Computed values

[r2SCAN+D4] rhombohedral BiSiTe3 (space group R-3), no spin: formation energy from the elements = -0.23 eV atom⁻¹
[DFT (r2SCAN)] cubic Rh7Ga (space group Fm-3m): optical absorption per unit volume of a small spherical particle in water between 400 and 700 nm = 10 μm²/μm³, optical absorption per unit volume of a small spherical particle in water between 700 and 1350 nm = 1.9 μm²/μm³
[r2SCAN+D4] orthorhombic SiOS (space group P2_12_12_1): net spin moment = 0.00 Bohr magnetons per atom
[DFT (r2SCAN)] MoPt2-type VPt2 (space group Immm), at 300 K: force from third-order IFCs as % of that from second-order IFCs at classical thermal displacements = 16, percent 4-phonon contribution to τ⁻¹ of heat-carrying phonons = 8, 100 × κC/(κP + κC) = 1
[DFT (r2SCAN)] orthorhombic Sr4RuNbO8 (space group Cmmm): E_above_hull = 13 meV atom⁻¹, crystal binding energy relative to isolated atoms = 5.84 eV atom⁻¹, ρ = 5.63 g/cc
[r2SCAN+U] tetragonal FeTaNbO6 (space group P4_2nm): computed E_gap = 1.68 eV
[DFT (r2SCAN)] tetragonal BaSm2PtO5 (space group P4/mbm): ε∞ = 5.17, ionic dielectric constant = 18.1, refraction index = 2.27, n_max − n_min = 0.085, reflectivity below the band gap = 0.151, optical polarizability = 18.3 Å³ per formula unit
[MACE-MPA-0 (machine-learned potential)] wurtzite ZnO (space group P6_3mc), +2.4% biaxial strain in the (10-10) plane: softest optical mode frequency at q = 0 (negative if unstable) = 92.69 cm-1
[r2SCAN+rVV10] La4YTe5 (space group I4/mmm): imaginary part of the interband dielectric function at 3 eV = 2.1, imaginary part of the interband dielectric function at 5 eV = 9.5
[PBE0] beta-Si3N4, pair made of a Hf-on-Si substitution and a vacant Si site (remark: the host may rearrange around Hf_Si–v_Si(-2); Hf_Si–v_Si can rearrange into a lower defect; v_Si can rearrange into a lower defect): association energy (Hf_Si^{0} + Va_Si^{-2} -> (Hf_Si–Va_Si)^{-2}, positive = bound) = 1.54 eV
[r2SCAN+rVV10] TiNbS4 (space group C2/m): imaginary part of the interband dielectric function at 3 eV = 3.5, imaginary part of the interband dielectric function at 5 eV = 10
[hybrid DFT (HSE06)] orthorhombic SbP5O14 (space group Pnma), S-on-O substitution, site 8d at 0.01 0.63 0.16: (+2/+1) double donor level above the valence band = 0.99 eV, (+2/+1) double donor level below the conduction band = 5.33 eV, (+1/0) donor level above the valence band = 1.04 eV, (+1/0) donor level below the conduction band = 5.28 eV